Compound & Space group & Method & Result \\
\hline
I$_{2}$O$_{5}$ & Pbcn & r2SCAN & clamped-ion dielectric permittivity ε(∞) 4.66 \\
HoGa3(BO3)4 & R32 & r2SCAN & clamped-ion dielectric permittivity ε(∞) 3.32; minimum optical phonon frequency at q = 0 36 1/cm; ω$_{max}$(Γ) with LO–TO splitting 1443 1/cm; average frequency ω$_{avg}$ of the polar lattice vibrations 55 1/cm \\
LaBN$_{2}$ & R$\bar{3}$m & r2SCAN & clamped-ion dielectric permittivity ε(∞) 4.46; minimum optical phonon frequency at q = 0 198 1/cm; ω$_{max}$(Γ) with LO–TO splitting 1849 1/cm \\
HgTe$_{2}$O$_{5}$ & P2$_{1}$ & r2SCAN & clamped-ion dielectric permittivity ε(∞) 5.09 \\
cubic perovskite CsNbO$_{3}$ & - & r2SCAN & clamped-ion dielectric permittivity ε(∞) 6.70 \\
Rb$_{3}$TeO$_{3}$F$_{3}$ & R3 & r2SCAN & clamped-ion dielectric permittivity ε(∞) 2.39; minimum optical phonon frequency at q = 0 48 1/cm; ω$_{max}$(Γ) with LO–TO splitting 798 1/cm; average frequency ω$_{avg}$ of the polar lattice vibrations 92 1/cm \\
Ra$_{2}$YSbO$_{6}$ & Fm$\bar{3}$m & r2SCAN & clamped-ion dielectric permittivity ε(∞) 4.03 \\
BaSrTh$_{2}$N$_{4}$ & P6$_{3}$/mmc & r2SCAN & clamped-ion dielectric permittivity ε(∞) 7.42 \\